Calculated properties

compound & space group & system & theory & remark & dissociative adsorption barrier of gas-phase H$_{2}$O (RPBE) [eV] \\
\hline
Ti4N5 & I4/m & (001) surface & RPBE & on (001), with the saddle 0.12 eV below the gas & 0.00 \\